DFT results

With PET-MAD-S 1.6 (machine-learned potential), we obtain for LiBaGaF6 in P-31m, no. 162 a volume of the conventional unit cell (Z = 2) of 252.5 Å³.
Calculations on Ta2MoPd in P4/mmm, no. 123 with r²SCAN yield a volume of the conventional unit cell of 66.36 Å³ and a number of formula units Z of 1.
With PET-OMat-S (machine-learned potential), we obtain for Ta2Cd in I4/mmm, no. 139 a volume of the conventional unit cell (Z = 2) of 114.5 Å³.
Calculations on Mg4Ga2AsPN8 in Pm with PET-MAD-S 1.6 (machine-learned potential) yield a volume of the conventional unit cell (16 atoms) of 182.2 Å³.